Computed values

According to r2SCAN+D3(BJ), WCl$_{3}$Br [C2/m] (under 2 GPa pressure) has a longest distance from Br to its first shell of neighbours of 2.634 Å and a change in volume of -7.504 %.